First-principles data

[r2SCAN] LaMgSn (P6₃/mmc): σ_abs/V for a small spherical nanoparticle in water at λ = 400–700 nm = 14 μm²/μm³, σ_abs/V for a small spherical nanoparticle in water at λ = 700–1350 nm = 4.0 μm²/μm³